DFT results

## NbMoSSe3 (space group P3m1)
r²SCAN+D3(BJ) results
lowest Γ-point phonon frequency excluding acoustic modes (imaginary reported as negative): 24.30 1/cm

## Ti3AlC4 (space group Pm-3m), at 600 K
r²SCAN results
third-order anharmonic force in classically sampled thermal configurations as a percent of the harmonic force: 16
4ph percentage of the scattering rate of heat-carrying modes: 10
coherence contribution to lattice thermal conductivity in percent: 4

## MgTiNi4 (space group F-43m)
LDA results
D(E) averaged from about 0.2 eV below to about 0.2 eV above EF: 0.671 states/eV per atom

## Ca4TiN4 (space group P-1), Ca_Ti
r²SCAN with HSE06 band edges results
remark: further charges may be stable
triple donor level (+2/+3) below Ec: 2.34 eV
transition level (−1/+2) above Ev: 0.89 eV
transition level (−1/+2) below Ec: 1.59 eV
double acceptor level (−2/−1) above Ev: 1.03 eV
double acceptor level (−2/−1) below Ec: 1.45 eV

## BaLa2ZnO5 (space group I4/mcm), V_La
r²SCAN with HSE06 band edges results
remark: further charges may be stable
N_unpaired (q = +1): 0.00
N_unpaired (q = 0): 1
N_unpaired (q = -2): 1
N_unpaired (q = -3): 0.00

## Sr3Ge2O7 (space group I4/mmm)
r²SCAN results
electric field gradient Vzz at Ge: -4.01 ×10²¹ V/m²
Ge quadrupolar asymmetry parameter ηQ: 0.00
magnitude of CQ(Ge): 19.0 MHz
highest NQR transition frequency for Ge: 3.17 MHz

## VIr3Al2 (space group P4/mmm)
r²SCAN results
calculated energy gap: 0.00 eV

## KErTe2 (space group R-3m), at 300 K
r²SCAN+rVV10 results
lattice contribution to the thermal conductivity: 3.1 W/(m K)
isotope-pure lattice thermal conductivity (LTC): 3.2 W/(m K)
κL at 100 nm grain size: 2.5 W/(m K)
lattice thermal diffusivity: 2.7 mm²/s
ρc_v: 1.18 MJ/(m³ K)
heat-capacity-weighted anharmonic phonon linewidth as a percentage of frequency: 1.4

## NbSiO4 (space group I41/amd)
r²SCAN results
paramagnetic Curie–Weiss temperature: -71 K

## Ca9Bi3N2 (space group P-3m1)
r²SCAN+rVV10 results
imaginary part of the dielectric constant due to interband transitions at 0.5 eV: 20
imaginary part of the dielectric constant due to interband transitions at 0.75 eV: 5.9
imaginary part of the dielectric constant due to interband transitions at 1 eV: 1.7
imaginary part of the dielectric constant due to interband transitions at 1.25 eV: 3.3
imaginary part of the dielectric constant due to interband transitions at 1.5 eV: 7.0
imaginary part of the dielectric constant due to interband transitions at 2 eV: 3.3

## Cu2TlAlSe4 (space group Ama2)
r²SCAN results
V/N: 23.7 Å3/atom

## MnPtAu2 (space group P4/mmm)
r²SCAN results
electric field gradient Vzz at Mn: 1.96 ×10²¹ V/m²
Mn quadrupolar asymmetry parameter ηQ: 0.02
magnitude of CQ(Mn): 15.6 MHz
highest NQR transition frequency for Mn: 4.69 MHz

## BaB4Se7 (space group Pmn21)
r²SCAN results
average Ba vibrational frequency ωav: 74 1/cm
average B vibrational frequency ωav: 543 1/cm
average Se vibrational frequency ωav: 172 1/cm

## Tl2VBr2Cl4 (space group C2/m)
r²SCAN+U+rVV10 shifted to the HSE06 gap results
refractive index at 589 nm in a direction 58° from the a axis: 2.55
refractive index at 589 nm for light polarized along b: 2.77
refractive index (589 nm, 14° from c): 2.89

## ZrTiAs2 (space group R-3m)
PBEsol results
bulk modulus B0: 128 GPa

## perovskite YTiO3
r²SCAN+U results
mean on-site force constant Φii of Y: 204 N/m
mean on-site force constant Φii of Ti: 300 N/m
mean on-site force constant Φii of O: 172 N/m